DFT results

## CuHfO3 (No. 194)
r2SCAN+U results
magnetic moment: 0.00 μB/formula unit

## Sc6Ni2Ge (No. 189)
r²SCAN results
remark: the magnetic order is undecided
magnetic moment: 1.27 μB per formula unit